DFT results

| Compound | Symmetry | Method | Ni 3d orbital occupancy per atom | Barycentre of the filled part of the Ni 3d band referenced to the Fermi energy [eV] | Pt 5d orbital occupancy per atom | Barycentre of the filled part of the Pt 5d band referenced to the Fermi energy [eV] | Cu 3d orbital occupancy per atom | Barycentre of the filled part of the Cu 3d band referenced to the Fermi energy [eV] |
|---|---|---|---|---|---|---|---|---|
| NiPt7Cu4 | P-3m1 | r²SCAN | 8.7 | -2.41 | 9.0 | -3.44 | 9.8 | -2.33 |